Computed values

Calculations on cubic GaAs (under uniaxial strain of -2.4% in the [110] direction) with GFN1-xTB (tight binding) yield a lowest ω_opt(Γ) (< 0 if imaginary) of 213.3 1/cm.

With r2SCAN, we obtain for Hg13Mn2Li2O3 in P2/m, no. 10 a largest site-resolved magnetic moment of 3.98 μ_B, a net magnetization of 0.00 T, an absolute spin polarisation at the Fermi level of 1 % and a ferromagnetic stabilization energy relative to the lowest competing magnetic order of -48 meV per magnetic atom.

With HSE06, we obtain for YHPo in P-6m2, no. 187 a ΔHf of -1.12 eV per atom.

Calculations on a (110)-oriented film of ZnGeAs2 (~8 Å thick, outermost As replaced by P) with LDA yield an ionization potential of 5.23 eV.

With PBEsol0, we obtain for half-Heusler PtTiGe in F-43m, no. 216 a computed minimum direct energy gap of 3.382 eV.

Calculations on BeBaAsH in P4/nmm, no. 129 (treated as non-magnetic) with PBE yield a ΔHf of -0.59 eV per atom.

Calculations on antifluorite Rb2S in Fm-3m (at 8 GPa) with WC yield a computed Eg of 2.56 eV.

Calculations on Nb2Ta2CN2 in I-4m2, no. 119 ((1,1) superlattice) with PBEsol yield a V/N of 11.8 Å³ per atom.

With PBEsol, we obtain for hexagonal diamond Si (under uniaxial strain of +0.8% in the [11-20] direction) a lowest ω_opt(Γ) (< 0 if imaginary) of 93.65 1/cm, a mean phonon thermal conductivity κph at a temperature of 300 K of 96.81 W/m-K, a lattice contribution to the thermal conductivity normal to the c axis at 300 K of 103.8 W/m-K and an average lattice thermal conductivity of the isotopically pure crystal at 300 K of 101.3 W/m-K. In the lab, unstrained Si (diamond cubic, Fd-3m) shows a thermal conductivity of 150 W/(m K) (300 K). In the lab, unstrained Si (diamond, Fd-3m) shows a thermal conductivity of 148 W/(m K) (300 K).

Calculations on InPt2Sc2 in P4/mbm, no. 127 with r2SCAN yield a net magnetic moment μ of 0.00 μB per atom.

With r2SCAN, we obtain for Heusler InZrCu2 a net magnetic moment μ of 0.00 μB per atom.

Calculations on Y2BaTe4 in Pnma, no. 62 with HSE06 yield a computed direct band gap of 1.41 eV.

With r2SCAN, we obtain for AgHg(SeO4)2 in P-1 a net magnetic moment μ of 0.00 μB per atom.

Calculations on AlCu3Li2 in Pmmm, no. 47 with r2SCAN yield a V/N of 12.5 Å³ per atom.

With r2SCAN, we obtain for NiBe3P2 in Pn-3m an incompressibility of 138 GPa.

Calculations on Co9Y2Li3O18 in C2/m, no. 12 with r2SCAN yield a D_calc of 5.45 g/cm³, an energy relative to the most stable decomposition products of 7 meV/atom and a cohesive energy (E_coh) of 5.22 eV per atom.

Calculations on B2 MgY in Pm-3m (+1.6% uniaxial strain along [110]) with CHGNet 0.3.0 (machine-learned potential) (remark: without LO-TO splitting) yield a top zone-centre optical mode of 167 1/cm.

Calculations on CaNiBi in Pnma (no spin) with r2SCAN yield a ΔHf of -0.50 eV per atom.

Calculations on SnPbMg2Ba in P4/nmm, no. 129 with PBEsol yield a resistivity of a square wire of width 8 nm at 300 K of 41.2 uOhm cm.

Calculations on AuPdRbCl4 in P2/c, no. 13 with r2SCAN yield a D_calc of 4.12 g/cm³, an energy relative to the most stable decomposition products of 63 meV/atom and a cohesive energy (E_coh) of 2.92 eV per atom.

Calculations on BPSe4 in I-4, no. 82 with PBE yield a V/N of 23.9 Å³ per atom.

With optB86b-vdW, we obtain for AlBi2S4I in C2/m, no. 12 a net magnetic moment μ of 0.00 μB per atom.

Calculations on Ag2Te in P21/m, no. 11 with PBE yield a net magnetic moment μ of 0.00 μB per atom.

With PBE, we obtain for Na8S3O in Pm-3m, no. 221 a mean electronic dielectric constant ε∞ of 3.522, an orientationally averaged refractive index in the long-wavelength limit of 1.877 and a signed birefringence (nε − nω) of 0.000.

With r2SCAN, we obtain for Ca2NiSi2 in Cmcm an incompressibility of 64 GPa.

Calculations on NaCl-type CaSe with vdW-DF-cx yield a net magnetic moment μ of 0.00 μB per atom.

With HSE06+D3, we obtain for CrCl2 in C2/m a computed Eg of 3.29 eV.

Calculations on BC2N in R3m, no. 160 with r2SCANh yield a ΔHf of -0.43 eV per atom.

With r2SCAN, we obtain for CaTeO4 in Pbcn, no. 60 a D_calc of 4.63 g/cm³, an energy relative to the most stable decomposition products of -49 meV/atom and a cohesive energy (E_coh) of 4.58 eV per atom.

With r2SCAN, we obtain for PdWP8 in P-1, no. 2 a net magnetic moment μ of 0.00 μB per atom.

With r2SCAN, we obtain for alpha-quartz SiO2 a D_calc of 2.63 g/cm³, an energy relative to the most stable decomposition products of -390 meV/atom and a cohesive energy (E_coh) of 6.47 eV per atom. Experimentally, SiO2 (P3121) has a density of 2.65 g/cm³ (β-quartz (low-temperature, trigonal), 298 K) and a cohesive energy of 1851 kJ/mol (quartz, 0 K).

With r2SCAN, we obtain for AlPd2Mg in Fm-3m, no. 225 a flat-surface solar absorptance of 23 %, a plasmonic FOM (−Re ε/Im ε) at 633 nm of 2.55, an optical reflectivity at a wavelength of 633 nm of 80 % and a visible light transmission (VLT) at 10 nm film thickness of 60 %.